Calculated properties

Cr2TaWO8 (space group Imm2) by r2SCAN meta-GGA => volumetric mass density 7.68 g/cm^3, cohesion energy 6.35 eV atom⁻¹
Mg3SbAs (space group P21/m) by r2SCAN+rVV10 => volumetric mass density 3.82 g/cm^3, decomposition energy (negative if stable) 30 meV per atom, cohesion energy 2.87 eV atom⁻¹